formula; space group; system; theory; result
SrYAgS3; Cmcm, no. 63; wavelength: 980, thickness: 1000, diameter: 20, bias: 1, gap: HSE06, bands: hse06; AMSET (on HSE06's bands); "photodiode electron mobility μ_n 16.9 cm² V⁻¹ s⁻¹; hole mobility in the photodiode 10.8 cm² V⁻¹ s⁻¹"
ZnRhF5; C2/c, no. 15; H in an interstitial position; HSE06; "(1+/0) defect level above the top of the valence band 2.38 eV; (1+/0) defect level below the bottom of the conduction band 0.85 eV; (0/1-) defect level above the top of the valence band 3.00 eV; (0/1-) defect level below the bottom of the conduction band 0.23 eV"
chalcopyrite copper aluminum ditelluride; -; temperature: 900, carriers: electrons, doping: 19; r2SCAN; "intrinsic electron–polar-phonon scattering rate at 900 K 72.1 per ps; electron deformation potential 5.4 eV; optical dielectric constant (AMSET input) 8.6; relative permittivity ε_r (static, AMSET input) 10.1; effective polar phonon energy 35 meV; input longitudinal modulus for the AMSET calculation 92 GPa"
Tl2Pb(TeO3)2; R-3m; -; r²SCAN+rVV10 shifted to the HSE06 gap; "refractive index at 589 nm (E ⊥ c) 2.33; refractive index for 589 nm light polarised parallel to the c-axis 2.29"
Ca2NbN3; C2/c; (11-1) surface, ending in half a plane of Ca2N2 over CaNb; r2SCAN; direction-averaged surface stress (tensile positive) -0.3 N/m
Sr3LaMn4O10; Pm, no. 6; -; r²SCAN+U; "EFG V_zz (La) 11.3 ×10²¹ V/m²; La quadrupolar asymmetry parameter η_Q 0.08; modulus of the lanthanum nuclear quadrupole coupling e²Qq/h 56.3 MHz; maximum lanthanum nuclear quadrupole resonance (NQR) frequency 12.1 MHz"
HgScTc2O8; P-3m1, no. 164; -; r²SCAN+rVV10; net magnetization 0.06 μ_B/atom
In4Ga3Sb2As5; R3m, no. 160; -; r2SCAN; "wavenumber of the lowest-lying optical phonon at the Brillouin zone centre (negative if imaginary) 26.37 cm-1; average lattice thermal conductivity at 300 K 14.21 W m-1 K-1; lattice thermal conductivity perpendicular to the c axis at 300 K 15.59 W m-1 K-1; c-axis component of the lattice thermal conductivity tensor at 300 K 11.45 W m-1 K-1; directionally averaged lattice thermal conductivity at 300 K without isotope scattering 14.30 W m-1 K-1"
Sr2CaAl; P4mm; -; PBEsol; "single-crystal elastic constant C33 25.90 GPa; single-crystal elastic constant C44 14.75 GPa; Voigt-Reuss-Hill Poisson ratio ν_VRH 0.256; polycrystalline longitudinal sound velocity 3.657 km s⁻¹; polycrystalline shear wave velocity 2.094 km s⁻¹; θ_D^el 206.6 K"
Ca3Al2As4; C2/c, no. 15; -; r2SCAN; "elastic tensor component C11 106 GPa; elastic tensor component C12 27.9 GPa; elastic tensor component C13 33.6 GPa; elastic tensor component C22 129 GPa; elastic tensor component C23 30.4 GPa; elastic tensor component C33 82.5 GPa"
Ti6CN2; P4_2/mnm, no. 136; neutral vacancy on the Ti sublattice, 8j site at (0.3, 0.3, 0.33), Ti-rich conditions; r2SCAN; "formation energy before relaxation 4.65 eV; ΔM_net 0.0 μ_B"
NiGeAs; Pmn2_1, no. 31; -; r2SCAN; "imaginary part of the interband dielectric function at 3 eV 28; imaginary part of the interband dielectric function at 5 eV 10"
BaAlNbO5; C2/c, no. 15; H in an interstitial position; r²SCAN with HSE06 band edges; "(1+/0) defect level above the top of the valence band 3.78 eV; (1+/0) defect level below the bottom of the conduction band 0.70 eV"
MgSnSb2; I-42d, no. 122; Sb antisite on the Sn site, growth conditions giving the lowest defect formation energy; r²SCAN+rVV10 with HSE06 band edges; "ΔE_f(q = +1) with the Fermi energy at the VBM 0.30 eV; ΔE_f(q = 0) with the Fermi energy at the VBM 1.00 eV; ΔE_f(q = -1) with the Fermi energy at the VBM 2.13 eV"
cubic SrCl2(110) on top of t-HfO2(100), fit 2; -; -; r²SCAN+rVV10; "work of separation 1.40 J/m^2; d_min (film–substrate) 2.48 Å; interface dipole -0.343 eV"
La2Mg6Si3; P-62m, no. 189; -; r2SCAN; "elastic tensor component C11 111 GPa; elastic tensor component C12 25.3 GPa; elastic tensor component C13 32.1 GPa; elastic tensor component C33 116 GPa; elastic tensor component C44 47.0 GPa"
AgMnCl3; R-3; -; r²SCAN+U; "E above hull 7 meV/atom; theoretical density 3.91 g cm⁻³"
Ag2HgGeTe4; I-4; -; r²SCAN+rVV10; "mean vibrational frequency 103 cm-1; T_D derived from the average phonon frequency 197 K; maximum phonon gap 53 cm-1; zero-point vibrational energy (ZPVE) 19.1 meV/atom; c_V(298 K) 0.194 kJ/(kg K)"
Mg2Ir2PdZn5; P4/mbm; -; r2SCAN; "modulus of the palladium nuclear quadrupole coupling e²Qq/h 24.7 MHz; maximum palladium nuclear quadrupole resonance (NQR) frequency 7.40 MHz"
Ni2V3W(PO4)6; P1, no. 1; -; r²SCAN+U; "shortest P–O distance 1.49 Å; shortest W–O distance 1.91 Å; shortest V–O distance 1.92 Å; shortest Ni–O distance 2.08 Å"
Al3B8; Fmmm, no. 69; -; r2SCAN; heat of formation -0.01 eV atom⁻¹
Mg3Pt12Cu; P4/mmm; -; r2SCAN; "avg. Bader vol. (Mg) 4.9 Å³; avg. Bader vol. (Pt) 17.9 Å³; avg. Bader vol. (Cu) 10.0 Å³"
CaZr3N4; P6_3/mmc, no. 194; -; r2SCAN; incompressibility 211 GPa
BaC; C2/m, no. 12; -; r2SCAN; "theoretical density 3.57 g cm⁻³; formation energy with respect to competing phases 31 meV/atom; cohesive energy of the solid 4.91 eV atom⁻¹; density of states at the Fermi energy 0.64 per eV per atom"